Calculated properties

- Sn₂PtPd in No. 164: DFT (PBEsol) electron-phonon resistivity at 300 K 9 μΩ·cm
- InCuRb₂Cl₆ in No. 225: HSEsol calculated lowest direct bandgap 1.37 eV, density 3.71 g/cm3, ΔE vs. competing phases 16 meV per atom